* orthorhombic BaClSbSr (Pnma, #62): r2SCAN+rVV10 computed band gap Eg 0.82 eV
* ZrTiW2N4 (I-4m2): r²SCAN near-Fermi-level density of states (DOS, window half-width ≈ 0.2 eV) 0.522 states/eV per atom
* trigonal ordered Ga0.5Al0.5Sb (P3m1, #156), +1% biaxial strain in the (11-20) plane: MACE-MPA-0 (machine-learned potential) E(ε) − E(0) 1.773 meV/atom, average in-plane stress (tensile positive) 0.944 GPa
* monoclinic Bi2Ir (P21/c, #14): r²SCAN crystal density 13.13 g/cc, E_hull (compound itself excluded from the hull) 57 meV/atom, E_coh per atom 3.90 eV per atom, density of states at the Fermi level 0.54 per eV per atom